Computed values

With DFT (r2SCAN), we obtain for hexagonal CaMgIn in P6_3/mmc, #194 a g(EF) of 0.41 per eV per atom. With DFT (r2SCAN), we obtain for tetragonal Ti4CuZn in P4/mmm, #123 a g(EF) of 0.70 per eV per atom. Calculations on tetragonal SrZn2AlSn in I4mm, #107 with DFT (r2SCAN) yield a g(EF) of 0.24 per eV per atom. Calculations on TiCrGe in I4/mmm with DFT (r2SCAN) yield a g(EF) of 0.51 per eV per atom. Calculations on monoclinic Y2Mg3Ga2 in C2/m, #12 with DFT (r2SCAN) yield a g(EF) of 0.64 per eV per atom. With r²SCAN+rVV10, we obtain for tetragonal Sr2Pd3BiSb4 in P-4m2, #115 a g(EF) of 0.40 per eV per atom. With r²SCAN+rVV10, we obtain for PdSe2 in R-3m a g(EF) of 0.33 per eV per atom. Calculations on orthorhombic Ca5LaGa6 in Cmmm, #65 with DFT (r2SCAN) yield a g(EF) of 0.48 per eV per atom. Calculations on cubic Zr6Co23 in Fm-3m, #225 with DFT (r2SCAN) yield a g(EF) of 0.68 per eV per atom. With DFT (r2SCAN), we obtain for orthorhombic CePS in Pnma, #62 a g(EF) of 0.17 per eV per atom. Calculations on Ba4GdPt3O12 in C2/m with DFT (r2SCAN) yield a g(EF) of 0.38 per eV per atom. Calculations on Nb7Co6 in R-3m with DFT (r2SCAN) yield a g(EF) of 0.94 per eV per atom. With DFT (r2SCAN), we obtain for cubic TaNbCrRu in F-43m, #216 a g(EF) of 0.32 per eV per atom. With DFT (r2SCAN), we obtain for orthorhombic Zr6RhCu5 in Cmmm, #65 a g(EF) of 0.76 per eV per atom. With DFT (r2SCAN), we obtain for rhombohedral Ba2Pd6SbAs in R-3m, #166 a g(EF) of 0.52 per eV per atom. Calculations on tetragonal Mg2NiRh in P4/mmm, #123 with DFT (r2SCAN) yield a g(EF) of 0.39 per eV per atom. Calculations on rhombohedral Sr2Pd12Cu5 in R-3m, #166 with DFT (r2SCAN) yield a g(EF) of 0.65 per eV per atom. Calculations on monoclinic Pd8PtZn2 in C2/m, #12 with DFT (r2SCAN) yield a g(EF) of 1.08 per eV per atom. Calculations on cubic MnPdZnGa in F-43m, #216 with DFT (r2SCAN) yield a g(EF) of 0.34 per eV per atom. Calculations on orthorhombic SrRhGa4 in Pmma, #51 with DFT (r2SCAN) yield a g(EF) of 0.26 per eV per atom. Calculations on cubic LaAuZnIn in F-43m, #216 with DFT (r2SCAN) yield a g(EF) of 0.42 per eV per atom. Calculations on monoclinic Ti6NiPd5 in C2/m, #12 with DFT (r2SCAN) yield a g(EF) of 0.81 per eV per atom. Calculations on tetragonal MgZr2Rh5B2 in P4/mbm, #127 with DFT (r2SCAN) yield a g(EF) of 0.31 per eV per atom. Calculations on hexagonal SrZnAl in P-6m2, #187 with DFT (r2SCAN) yield a g(EF) of 0.59 per eV per atom.